Task: estimate the r²SCAN+rVV10 result for HgZn2Be2S5 in Cmc21.
Answer: unit cell volume 725.6 Å³ and number of atoms in the cell 40

Task: estimate the BEEF-vdW result for NbCo₃ in P6₃mc, #186.
Answer: unit cell volume 303.4 Å³ and number of atoms in the cell 24

Q: What does DFT (r2SCAN) give for Ag2Nb2WO8F2 in Pc?
A: The unit cell volume is 376.5 Å³ and the number of atoms in the cell is 30.

Task: estimate the r²SCAN+rVV10 result for Ac₆AgS₄ in I4/mmm, #139.
Answer: unit cell volume 675.0 Å³, number of formula units Z 2 and volume per atom 30.68 Å³

Task: estimate the DFT (PBEsol) result for Li₃AgF₄ in Im3̄m, #229.
Answer: unit cell volume 164.0 Å³, number of atoms in the cell 16 and volume per atom 10.25 Å³

Q: What does DFT (PBEsol) give for δ-TiH₂?
A: The unit cell volume is 84.36 Å³ and the number of formula units Z is 4.

Q: What does r²SCAN+D4 give for InBr₃ in C2/m, #12?
A: The unit cell volume is 506.9 Å³ and the number of formula units Z is 4.

Q: What does HSE06+D3(BJ) give for TeAsBr in P3m1, #156?
A: The unit cell volume (Z = 1) is 80.48 Å³.

Q: What does hybrid DFT (HSE06) give for GaBO₃ in P3₁21, #152?
A: The unit cell volume is 167.2 Å³ and the number of atoms in the cell is 15.

Q: What does DFT (r2SCAN) give for TaAgCo₄ in F4̄3m, #216 (remark: doubtful)?
A: The unit cell volume (Z = 4) is 306.1 Å³ and the volume per atom is 12.75 Å³.

Q: What does SevenNet-0 (machine-learned potential) give for ordered Zr₀.₅Ti₀.₅O₂ in Pc, #7?
A: The unit cell volume (12 atoms) is 136.0 Å³ and the volume per atom is 11.34 Å³.

Task: estimate the DFT (r2SCAN) result for Sr₂AgAuCu₂Si₄ in C222, #21.
Answer: unit cell volume 373.5 Å³ and number of formula units Z 2

Q: What does DFT (r2SCAN) give for Ga₃NPAs in P3m1, #156?
A: The unit cell volume (Z = 1) is 108.0 Å³ and the volume per atom is 18.00 Å³.

Task: estimate the DFT (PBEsol) result for FrScSe₂ in R3̄m, #166.
Answer: unit cell volume (hexagonal axes, 12 atoms) 345.6 Å³ and volume per atom 28.80 Å³

Task: estimate the BEEF-vdW result for Fe2P-type Pt₂Ge.
Answer: unit cell volume (Z = 3) 144.5 Å³ and volume per atom 16.06 Å³

Task: estimate the DFT (r2SCAN) result for VReCoPt in P2/m.
Answer: unit cell volume 52.37 Å³ and number of formula units Z 1